When hexagonal U20Si16C3 (space group P6/mmm, No. 191) is calculated with r2SCAN, the ρ is 11.2 g cm⁻³.
When rhombohedral BaMg2As2O8 (space group R-3, No. 148) (under 4.5 GPa pressure) is calculated with HSE06+BSE, the exciton binding energy (lowest direct state) is 0.801 eV, the optical gap (lowest bright exciton) is 4.952 eV and the n(589 nm) with excitonic effects is 1.845.
When BaAlGaSe4 (space group Ama2) (-3% uniaxial strain along [001]) is calculated with r2SCAN, the strain energy per atom is 6.107 meV per atom and the uniaxial stress σ (positive in tension) is -2.195 GPa.
We ran r2SCAN+U on a (001) slab of orthorhombic Cs2CoO3 (space group Cmce, No. 64) (terminated by a half-occupied layer of O, with Co beneath) and found that its height of occupied surface states above the valence-band maximum (VBM) is 0.27 eV, its depth of empty surface states below the conduction band minimum is 0.27 eV and its mean of the two principal surface stresses (tension positive) is 0.2 N/m.